| Crystal | Space group | Functional | Deformation potential constant for holes [eV] |
|---|---|---|---|
| chalcopyrite CuAlSe2 | - | strained cells' levels (r2SCAN, without spin-orbit coupling) | 0.9 |
| SrTiN2 | P4/nmm, tetragonal | strained cells' levels (r2SCAN, without spin-orbit coupling) | 2.4 |